DFT results

r2SCAN+U run on K₃FeO₄ in P2₁2₁2₁ finished: unit-cell volume (32 atoms) = 539.2 Å³, volume per atom = 16.85 Å³
MACE-MPA-0 (machine-learned potential) run on Cu2ZnGeTe4 in Aem2 finished: unit-cell volume (Z = 4) = 918.8 Å³
r²SCAN run on perovskite YFeO₃ finished: unit-cell volume (20 atoms) = 224.2 Å³
r²SCAN run on KWN₂F in P4/mmm finished: unit-cell volume = 65.92 Å³, number of atoms in the cell = 5, volume per atom = 13.19 Å³
PBE run on AuZn in P6₃/mmc finished: unit-cell volume (Z = 2) = 76.63 Å³
r2SCAN+D4 run on (POCl₃)(PO₂Cl₃) in P1 finished: unit-cell volume (11 atoms) = 268.9 Å³, volume per atom = 24.45 Å³
PBE run on ScGa₂AlN₄ in Cm finished: unit-cell volume = 158.3 Å³, number of formula units Z = 2
PBEsol run on BaMg2Ir2 in P4/mmm finished: unit-cell volume (5 atoms) = 108.6 Å³
r²SCAN run on LiCaFeAs2 in P2/m finished: unit-cell volume = 205.0 Å³, number of atoms in the cell = 10
r2SCAN+D3(BJ) run on GaSF in P3m1 finished: unit-cell volume = 57.39 Å³, number of formula units Z = 1, volume per atom = 19.13 Å³
SOGGA11 run on WVGeSi₃ in Cm finished: unit-cell volume (12 atoms) = 170.5 Å³
r²SCAN run on BaMg2SeS2 in Immm finished: unit-cell volume (Z = 2) = 290.2 Å³
PET-OMAD-S (machine-learned potential) run on Sc₂Se₃ in Fddd finished: unit-cell volume = 1857 Å³, number of atoms in the cell = 80
LDA run on Ga₃SbN₃As in P3m1 finished: unit-cell volume (Z = 1) = 114.9 Å³
r²SCAN run on Sc2Rh5Sn in Pbam finished: unit-cell volume (Z = 2) = 249.4 Å³
r²SCAN run on Cd₂SSe in Pmc2₁ finished: unit-cell volume = 216.7 Å³, number of atoms in the cell = 8, volume per atom = 27.08 Å³
LDA run on Sr₂GaNbO₆ in I4/m finished: unit-cell volume (Z = 2) = 237.1 Å³, volume per atom = 11.85 Å³
HISS run on TaRu₅Si₄ in P4/mmm finished: unit-cell volume (10 atoms) = 126.8 Å³
r2SCAN+D4 run on PtAg₂H₂ in Cmcm finished: unit-cell volume (Z = 4) = 241.0 Å³
r2SCAN+U run on Na2Co(PO4)F in P63/m finished: unit-cell volume (54 atoms) = 624.2 Å³
PBE run on CuO in F-43m finished: unit-cell volume = 94.45 Å³, number of formula units Z = 4, volume per atom = 11.81 Å³
r²SCAN run on K2SrCd2O4 in C2/m finished: unit-cell volume = 336.0 Å³, number of atoms in the cell = 18
r²SCAN run on CoCu3Al4 in P4/mmm finished: unit-cell volume = 100.1 Å³, number of formula units Z = 1
r²SCAN run on Ca₃YIn₁₂ in P4/mmm finished: unit-cell volume (16 atoms) = 405.3 Å³, volume per atom = 25.33 Å³